DFT results

| compound | symmetry | case | method | result |
|---|---|---|---|---|
| Sn4SiC5 | R3m | - | r2SCAN+rVV10 | volume 16.3 Å³/atom |
| (11-20) Ca4PdO6 surface | R-3c, No. 167 | - | r2SCAN meta-GGA | surface ionization energy 4.29 eV |
| Sn2TeS3 | C2/m | Sn vacancy, site 4i at 0.25 0 0.5 | HSE06 hybrid DFT | transition level above valence band (+2/+1) 0.72 eV; transition level below conduction band (+2/+1) 0.34 eV |
| MgCu2Al | Fm-3m, No. 225 | - | r2SCAN meta-GGA | states at the Fermi level 0.22 per eV per atom |